Calculated properties

## rhombohedral NbThC2 (#166)
DFT-r2SCAN results
unit cell volume (hexagonal axes, Z = 3): 174.6 Å³

## trigonal Zn2Cd2SSe3 (#156)
DFT-r2SCAN results
unit cell volume: 198.9 Å³
number of formula units Z: 1

## orthorhombic SnGe2HfO8 (#35)
PET-MAD-S 1.6 (machine-learned potential) results
unit cell volume: 258.7 Å³
number of formula units Z: 2
volume per atom: 10.78 Å³

## tetragonal ScLaSe2 (#123)
MS-B86bl results
unit cell volume (4 atoms): 100.5 Å³
volume per atom: 25.12 Å³

## tetragonal Ti3Si (#139)
DFT-HSE06 results
unit cell volume (Z = 2): 124.4 Å³
volume per atom: 15.54 Å³

## tetragonal In3AgAs2Te2 (#115)
HSE06+D3 results
unit cell volume: 237.7 Å³
number of formula units Z: 1

## monoclinic W4Se7S (#8)
PBE+D3(BJ) results
conventional cell volume: 469.6 Å³
number of formula units Z: 2

## pyrite-type SnO2
DFT (LDA) results
conventional cell volume (Z = 4): 130.9 Å³

## GaCrSe2 (R-3m)
r²SCAN+rVV10 results
volume of the conventional unit cell (hexagonal axes): 241.6 Å³
number of formula units Z: 3

## C15 NbCr2 (Fd-3m)
AM05 results
volume of the conventional unit cell: 322.7 Å³
number of atoms in the cell: 24

## Ga3Al2P2Sb3 (R3m)
MACE-MPA-0 (machine-learned potential) results
volume of the unit cell (hexagonal axes, 30 atoms): 770.8 Å³

## orthorhombic SnCdLi2S4 (#31)
DFT-HSE06 results
unit-cell volume: 365.6 Å³
number of formula units Z: 2

## rhombohedral Mo3NbTi2N6 (#146)
r²SCAN+SOC results
unit cell volume (hexagonal axes): 359.5 Å³
number of atoms in the cell: 36

## orthorhombic Ir2TiB4 (#71)
PET-OMat-S (machine-learned potential) results
cell volume (14 atoms): 133.8 Å³

## triclinic Sn2PbZnP3Sb (#1)
DFT-r2SCAN results
unit-cell volume: 219.6 Å³
number of formula units Z: 1

## monoclinic Ni2PAs (#12)
PET-OMat-S (machine-learned potential) results
conventional cell volume: 215.1 Å³
number of formula units Z: 4

## rhombohedral Au2InSb (#166)
optB86b-vdW results
unit cell volume (hexagonal axes): 275.3 Å³
number of formula units Z: 3

## Ti4C3N (P4/mmm)
DFT-r2SCAN results
unit cell volume (8 atoms): 79.64 Å³
volume per atom: 9.956 Å³

## tetragonal PtSe (#84)
DFT-HSE06 results
unit cell volume: 314.7 Å³
number of atoms in the cell: 16

## monoclinic ordered Hf0.2Ti0.8Te2 (#12)
r²SCAN+rVV10 results
conventional cell volume: 840.0 Å³
number of atoms in the cell: 30

## cubic Ba2MgTeO6 (#225)
DFT-PBEsol results
unit cell volume (Z = 4): 532.5 Å³
volume per atom: 13.31 Å³

## tetragonal AlRu5Sc2Si2 (#127)
DFT-r2SCAN results
unit-cell volume: 295.4 Å³
number of formula units Z: 2

## tetragonal Sn2Zn2La (#139)
DFT-r2SCAN results
conventional cell volume (Z = 2): 235.1 Å³

## V2O3 (C2/c)
r²SCAN+U+rVV10 results
volume of the unit cell: 201.4 Å³
number of formula units Z: 4

## trigonal Al3YLa2O9 (#164)
SevenNet-0 (machine-learned potential) results
unit cell volume (Z = 1): 162.2 Å³

## cubic YH3 (#221)
DFT-r2SCAN results
conventional cell volume: 76.28 Å³
number of atoms in the cell: 4

## tetragonal MgAu3 (#139)
DFT (LDA) results
unit cell volume (Z = 2): 132.0 Å³

## tetragonal In2STe2 (#109)
MACE-MPA-0 (machine-learned potential) results
cell volume V: 842.8 Å³
number of formula units Z: 4

## NaNiO2 (P21/c)
PET-OMat-S (machine-learned potential) results
volume of the unit cell (8 atoms): 81.66 Å³
volume per atom: 10.21 Å³

## La9CoNi2Bi3 (P-3m1)
DFT-r2SCAN results
unit cell volume: 470.2 Å³
number of atoms in the cell: 15

## Cu5Si (R32)
SOGGA results
unit cell volume (hexagonal axes, Z = 3): 203.7 Å³

## rhombohedral GeBi2S2Te2 (#160)
vdW-DF3-opt1 results
volume of the conventional unit cell (hexagonal axes): 581.9 Å³
number of atoms in the cell: 21